| crystal | symmetry | case | theory | remark | result |
|---|---|---|---|---|---|
| ZnSe | F-43m | Mg migration by the interstitial mechanism, zinc-blende, charge +2 | r2SCAN | - | migration barrier (in all three dimensions) 0.79 eV |
| rutile titanium dioxide | - | Cl diffusing interstitially, q=-1 | RPA+ on r2SCAN's orbitals | r2SCAN's barrier changed by +0.42 eV from the smaller supercell to the larger, so it may not be converged in the cell's size; In r2SCAN another form that isn't compact lies up to 0.5 eV below the one that the barrier counts from; this method missed its lab check | migration barrier (in all three dimensions) 1.46 eV |
| zinc telluride | - | Cu diffusing interstitially, q=+1 | HSE06 | this method missed its lab check | migration barrier (in all three dimensions) 0.20 eV |
| AlN | - | S migration by the interstitial mechanism, wurtzite, charge 0 | CCSD(T) embedded in RPA+ | this method missed its lab check | migration barrier (in all three dimensions) 1.38 eV |
| 4H-silicon carbide | P63mc, #186 | B diffusing interstitially, q=+1 | HSE06 | - | migration barrier (within the (0 0 1) plane) 1.01 eV |
| silicon | - | Ta diffusing interstitially, q=+1, unpaired electrons: 2 | HSE06 | - | migration barrier (in all three dimensions) 2.32 eV |
| PdCrO2 | R-3m | O migration by the vacancy mechanism, path: the easiest | r2SCAN+U on a learned potential's paths | - | migration barrier 3.46 eV |
| Br6Eu4O | P63mc, #186 | Br vacancy migration, ion charge: -1, path: the easiest | r2SCAN+rVV10 on a learned potential's paths | - | migration barrier 0.51 eV |
| gallium phosphide | - | H diffusing interstitially, q=+1 | r2SCAN | - | migration barrier (in all three dimensions) 0.77 eV |
| Ta | Im-3m | H migration by the interstitial mechanism, bcc | r2SCAN | - | migration barrier (in all three dimensions) 0.19 eV |
| wurtzite beryllium oxide | - | Na diffusing interstitially, q=+1 | HSE06 | this method missed its lab check | migration barrier (within the (0 0 1) plane) 0.57 eV |